With r²SCAN, we obtain for m-ZrLi2O3 an average distance from Zr to its 6 nearest neighbors of 2.099 Å.